[r2SCAN+rVV10] tetragonal Ca2N2Sb3Y4 (#139): D(E_F) with spin-orbit interaction = 0.25 per eV per atom
[DFT-r2SCAN] GdTcRhSi2 (I-4m2): mean Gd Bader volume = 16.8 Å3, mean Tc Bader volume = 19.0 Å3, mean Rh Bader volume = 19.4 Å3, mean Si Bader volume = 14.8 Å3